First-principles data

PBEsol+DMFT gives ZrNb2ReS8 (P3m1) (under biaxial strain of +1.6% in the (0001) plane) (remark: doubtful: the k-mesh, or the interpolation on it, may be too coarse) an electronic specific heat coefficient Cel/T of 23.72 mJ/(mol K²).
r²SCAN+rVV10 gives Ba6AuAs2N (P21/c) an energy above the ground-state hull of 80 meV/atom, an E_coh of 3.76 eV per atom, an electronic DOS g(EF) of 0.21 per eV per atom, a bare Sommerfeld coefficient of 5.0 mJ/(mol K²), a ρ_calc of 5.63 g cm⁻³ and an E_form (SOC) of -0.950 eV per atom.
r2SCAN predicts that Mg16CoAl12 (Cm) has an energy above the ground-state hull of 56 meV/atom, an E_coh of 2.60 eV per atom, an electronic DOS g(EF) of 0.35 per eV per atom, a bare Sommerfeld coefficient of 24.1 mJ/(mol K²) and a ρ_calc of 2.31 g cm⁻³.
PBEsol+DMFT gives BaNi3Ga2 (P6/mmm) an electronic specific heat coefficient Cel/T of 5.940 mJ/(mol K²).
r2SCAN gives LaRuPdSi2 (I-4m2) an energy above the ground-state hull of 44 meV/atom, an E_coh of 5.64 eV per atom, an electronic DOS g(EF) of 0.51 per eV per atom, a bare Sommerfeld coefficient of 5.95 mJ/(mol K²) and a ρ_calc of 7.48 g cm⁻³.
r2SCAN predicts that Sc6ZnIn3 (P21/m) has an energy above the ground-state hull of 61 meV/atom, an E_coh of 3.70 eV per atom, an electronic DOS g(EF) of 0.66 per eV per atom, a bare Sommerfeld coefficient of 15.7 mJ/(mol K²) and a ρ_calc of 5.12 g cm⁻³.
PBEsol+DMFT predicts that TaPtRhZn (I-4m2) has an electronic specific heat coefficient Cel/T of 3.184 mJ/(mol K²).
r²SCAN, harmonic, at constant volume predicts that KVO3 (Pbcm) has a Cv (r2SCAN, harmonic, T = 298 K) of 95.5 J/(mol K).
r2SCAN gives Sc5Pt2Sb (I4/mcm) an energy above the ground-state hull of 24 meV/atom, an E_coh of 5.30 eV per atom, an electronic DOS g(EF) of 0.65 per eV per atom, a bare Sommerfeld coefficient of 12.16 mJ/(mol K²), a ρ_calc of 7.25 g cm⁻³ and an E_form (SOC) of -1.044 eV per atom.
r2SCAN predicts that U2Cr30P19 (P-6) has an energy above the ground-state hull of 39 meV/atom, an E_coh of 3.99 eV per atom, an electronic DOS g(EF) of 0.55 per eV per atom, a bare Sommerfeld coefficient of 65.8 mJ/(mol K²), a ρ_calc of 6.53 g cm⁻³ and an E_form (SOC) of -0.469 eV per atom.
PBEsol+DMFT predicts that Ta2MoPd (P4/mmm) has an electronic specific heat coefficient Cel/T of 7.620 mJ/(mol K²).
r²SCAN+rVV10 predicts that GeTaS3 (Pnma) has an energy above the ground-state hull of 96 meV/atom, an E_coh of 5.08 eV per atom, an electronic DOS g(EF) of 0.31 per eV per atom, a bare Sommerfeld coefficient of 3.65 mJ/(mol K²), a ρ_calc of 5.05 g cm⁻³ and an E_form (SOC) of -0.750 eV per atom.
r2SCAN gives K2HfOsO6 (Fm-3m) an energy above the ground-state hull of 0.0 meV/atom, an E_coh of 5.57 eV per atom, an electronic DOS g(EF) of 0.33 per eV per atom, a bare Sommerfeld coefficient of 7.8 mJ/(mol K²), a ρ_calc of 7.09 g cm⁻³ and an E_form (SOC) of -2.249 eV per atom.
r2SCAN gives SrFeNb2N4 (Cmcm) an energy above the ground-state hull of 53 meV/atom, an E_coh of 5.80 eV per atom, an electronic DOS g(EF) of 0.22 per eV per atom, a bare Sommerfeld coefficient of 4.16 mJ/(mol K²) and a ρ_calc of 6.74 g cm⁻³.
r2SCAN predicts that Sr2WN3 (P-1) has a CV at 50 K of 32.4 J/(mol K), a CV at 100 K of 69.6 J/(mol K), a CV at 200 K of 104.4 J/(mol K), a CV at 298 K of 121.2 J/(mol K), a CV at 600 K of 139.8 J/(mol K) and a CV at 1000 K of 145.8 J/(mol K).
PBEsol+DMFT predicts that Y3Rh2Ag (P4/mmm) has an electronic specific heat coefficient Cel/T of 7.890 mJ/(mol K²).
r²SCAN+rVV10, harmonic gives Sc2Te2Se (R-3m) a ratio of the frequencies just above and just below the lowest phonon gap in r2SCAN (1 for a gapless spectrum) of 1.06, a phonon zero-point energy computed with the r2SCAN functional of 26.7 meV/atom and a S_vib(298 K, r2SCAN) of 187.5 J/(mol K).
PET-MAD, harmonic, at constant volume, on a structure that the potential relaxed and DFT didn't predicts that Y3InN4 (R-3m) has a harmonic heat capacity at 298 K by a learned potential of 167.2 J/(mol K).
PBEsol+DMFT gives Ti2ZrMoSe7Te (Pm) an electronic specific heat coefficient Cel/T of 18.32 mJ/(mol K²).
PET-OMAD-S (machine-learned potential) predicts that zinc-blende InBi has a direction-averaged CLTE at 300 K of 6.776 ×10⁻⁶ K⁻¹, a mean Gruneisen parameter ⟨γ⟩ (300 K) of 0.667, a heat capacity at constant pressure (300 K) of 49.10 J/(mol K) and an entropy (298.15 K) of 103.10 J/(mol K). When InBi (B10 tetragonal, P4/nmm) is measured, the linear thermal expansion coefficient is 61 10⁻⁶/K (in the basal plane, 293 K) and the Grüneisen parameter is 0.6 (298 K, approximate value).
r2SCAN predicts that TiGeSb (P4/nmm) has a CV at 50 K of 18.9 J/(mol K), a CV at 100 K of 46.2 J/(mol K), a CV at 200 K of 65.4 J/(mol K), a CV at 298 K of 70.2 J/(mol K), a CV at 600 K of 73.8 J/(mol K) and a CV at 1000 K of 74.4 J/(mol K).
r2SCAN predicts that Sc2Mg3Zr (P4/mmm) has an energy above the ground-state hull of 54 meV/atom, an E_coh of 3.14 eV per atom, an electronic DOS g(EF) of 0.76 per eV per atom, a bare Sommerfeld coefficient of 10.68 mJ/(mol K²) and a ρ_calc of 3.09 g cm⁻³.
r2SCAN predicts that Na6PbO5 (I4mm) has a CV at 50 K of 44 J/(mol K), a CV at 100 K of 130 J/(mol K), a CV at 200 K of 223 J/(mol K), a CV at 298 K of 259 J/(mol K), a CV at 600 K of 288 J/(mol K) and a CV at 1000 K of 295 J/(mol K).
r²SCAN+rVV10 gives RbMgScCl6 (P-31c) a CV at 50 K of 77.4 J/(mol K), a CV at 100 K of 141.3 J/(mol K), a CV at 200 K of 193.5 J/(mol K), a CV at 298 K of 209.7 J/(mol K), a CV at 600 K of 220.5 J/(mol K) and a CV at 1000 K of 223.2 J/(mol K).